When the (11-20) face of Na2Li2SrP2 (R-3m) (d_slab = 4.4 Å) is calculated with HSE12s, the E_vac − E_VBM is 3.16 eV.

We ran DFT-r2SCAN on VIrBe4 (P63mc) and found that its ρ is 8.06 g/cm^3, its energy above the lowest-energy combination of other phases is -34 meV per atom, its cohesive energy is 5.01 eV per atom and its Fermi-level density of states is 0.34 per eV per atom.

When Na2H4AlO4Cl (P4/nmm) is calculated with PBEsol+D3(BJ), the computed largest energy gap near the Fermi level is 4.507 eV and the computed occupied-unoccupied gap is 4.507 eV.

We ran DFT-r2SCAN on TmNiGa (Pnma) and found that its ħω_ph at 50% of cumulative ρ(77 K) is 9.4 meV.

We ran r2SCAN shifted to the HSE06 gap+SOC on half-Heusler HfNiPb and found that its direct optical absorption coefficient α at λ = 589 nm is 45 per μm and its maximum theoretical PV efficiency for a 0.5-micrometer-thick absorber (direct absorption only) is 1.8 %.

We ran SevenNet-l3i5 (machine-learned potential) on Nb3Ru4Cu (I4/mmm) (biaxially strained by -1.2% in the (001) plane) and found that its lowest optical phonon frequency at Γ (imaginary shown as negative) is 31.22 cm-1.

We ran DFT-r2SCAN on K3NaCu2H6 (P-3m1) and found that its energy above hull (E_hull) is 52 meV per atom, its cohesive energy is 2.30 eV per atom and its ρ is 2.17 g/cm^3.

When B33 HfNi (Cmcm) is calculated with DFT-r2SCAN, the plasma frequency is 3.9 eV, the ⟨v_F²⟩^(1/2) is 0.42 ×10⁶ m/s, the ω_log is 11 meV, the ħω̄_2 is 15 meV, the λ⟨(ħω)²⟩ is 80 meV² and the energy below which phonons contribute 50% of the EPC constant λ is 12 meV.

When negative charge carriers (e⁻) in half-Heusler DyAuPb is calculated with r2SCAN+SOC (remark: The undoped crystal's own electrons and holes change the coefficient by 10 μV/K or more up to 10²⁰ per cm³ at 300 K, up to 10²⁰ at 600 K and up to 10²⁰ at 900 K, and the second set's often at heavier doping and lower temperature too. Those values hang on the overlap, and on giving electrons and holes the same relaxation time. r2SCAN can close a real gap. In the DFT code and without spin-orbit coupling, HSE06 gives these bands no gap), the (PF/τ)_max (600 K, abs(S) ≥ 100 μV/K) is 32 ×10¹⁰ W/(m K² s).

When CsAgCrCl6 (C2) is calculated with r2SCAN+U+rVV10, the atomic volume is 30.6 Å³ per atom.

When Co3Mn3Nb2O16 (P1) is calculated with r2SCAN+U, the energy above hull (E_hull) is 95 meV per atom and the ρ is 5.10 g/cm^3.

We ran DFT-r2SCAN on CePdSb2 (P4/nmm) (remark: metallic, and in good metals electrons carry most of the heat) and found that its Pugh ratio (K/G) is 1.94, its P-wave velocity V_P is 3.56 km s⁻¹, its shear wave velocity is 1.97 km s⁻¹, its average speed of sound is 2.19 km s⁻¹, its T_D is 223 K and its minimum lattice thermal conductivity is 0.49 W/m·K.

We ran DFT-r2SCAN on the (01-15) face of YZr3N4 (R-3m) and found that its work function is 2.37 eV.

We ran r2SCAN+SOC on holes in BiCuSF2 (Cmcm) and found that its Seebeck coefficient at 900 K and a carrier concentration of 1e+18 cm⁻³ is 794 μV K⁻¹, its Seebeck coefficient at 900 K and a carrier concentration of 1e+19 cm⁻³ is 596 μV K⁻¹, its Seebeck coefficient at 900 K and a carrier concentration of 1e+20 cm⁻³ is 399 μV K⁻¹ and its Seebeck coefficient at 900 K and a carrier concentration of 1e+21 cm⁻³ is 211 μV K⁻¹.

We ran DFT-r2SCAN on ScZrGe (P4/nmm) and found that its K_0 is 95 GPa.

We ran RPBE on the (11-2) face of Mn3Ga4 (C2/m) and found that its RPBE adsorption energy of C is 2.72 eV.

We ran r2SCAN+D3(BJ) on ZrTaS2Te2 (P3m1) (uniaxially strained by -3.6% along [1-100], zero transverse strain) and found that its electronic density of states near the Fermi level (within about 0.2 eV) is 0.534 states/eV per atom, its strain energy E_s is 10.16 meV per atom and its uniaxial stress (tension positive) is -3.970 GPa.

When YbRhSn (P-62m) is calculated with DFT-r2SCAN, the ⟨V_Bader⟩(Yb) is 15.7 Å^3, the ⟨V_Bader⟩(Rh) is 23.7 Å^3 and the ⟨V_Bader⟩(Sn) is 22.9 Å^3.

When Ni2Si on Si(111), with segregated P is calculated with r2SCAN with HSE06 band edges (remark: this method failed its lab check), the n-SBH is -0.02 eV and the p-SBH is 1.13 eV.

We ran DFT-r2SCAN on Sc3Fe7B2 (R-3m) and found that its net magnetization is 1.05 μB per atom.

When CuAgSb (F-43m) is calculated with DFT-r2SCAN, the density of states at the Fermi level with spin-orbit coupling is 0.33 per eV per atom.

When TlMn3S6 (P-3m1) is calculated with r2SCAN+rVV10, the electronic DOS at the Fermi energy is 0.28 per eV per atom.

When orthorhombic TiGe2(010)/cubic GaSb(111)A is calculated with r2SCAN+rVV10, the shortest distance across the interface is 2.58 Å and the interface dipole potential is 0.12 eV.

We ran DFT-r2SCAN on SrBi2O6 (P-31m) and found that its thermal expansion coefficient along the a axis at 300 K is 5.0 ppm/°C, its thermal expansion coefficient along the b axis at 300 K is 5.0 ppm/°C and its c-axis CTE at 300 K is 11.3 ppm/°C.

When hexagonal V2AlC(0001)/orthorhombic Ca2SiO4(100), lattice match 2 is calculated with r2SCAN+rVV10, the shortest distance across the interface is 2.10 Å and the interface dipole potential is 3.97 eV.

We ran DFT-r2SCAN on Hf2AuSb3 (P-4m2) and found that its 450 nm reflectance is 41 %, its 550 nm reflectance is 43 %, its 633 nm reflectance is 55 % and its 650 nm reflectance is 56 %.

We ran DFT-HSE06 on CdIn2CrCl6 (I4/m) and found that its computed energy gap is 2.51 eV.

We ran DFT-r2SCAN on the (100) face of Fe2NiPt (P4/mmm) and found that its work function is 4.41 eV.

When Al4GaN5 (Immm) is calculated with HLE16, the computed energy gap is 3.59 eV.

When Zr2ZnN (Cmcm) is calculated with PET-MAD-S 1.6 (machine-learned potential), the atomic volume is 15.6 Å³ per atom.

When Mg2RhAl3 (P63/mmc) is calculated with r2SCAN+rVV10, the atomic volume is 16.6 Å³ per atom.

We ran DFT-r2SCAN on TlGaP2S7 (C2) and found that its electron DOS mass m_de is 1.3 m_e, its effective density of states in the conduction band at 300 K is 3.9e+19 cm⁻³, its energy separation between the two lowest conduction bands is 0.70 eV, its effective hole mass is 1.6 m_e, its m_h* (DOS) is 2.5 m_e and its 300 K effective density of valence-band states N_V is 9.8e+19 cm⁻³.